First-principles data

Q: What does HSE06 with spin-orbit coupling give for MgAgAs-type ScAuSn?
A: The energy gap Eg from HSE06 with spin-orbit interaction is 0.16 eV and the signed inversion gap at the HSE06 level (positive if normal, negative if inverted) is 2.09 eV.

Q: What does HSE06 with spin-orbit coupling give for Bi4Po3 (R-3m)?
A: The energy gap Eg from HSE06 with spin-orbit interaction is 0.00 eV, the signed inversion gap at the HSE06 level (positive if normal, negative if inverted) is -0.37 eV and the topological gap (HSE06) is 0.00 eV.